crystal, space group, theory, cell volume V [Å³], number of atoms in the cell
Ca4GeTe5, #139, GGA-PBEsol, 603.7, 20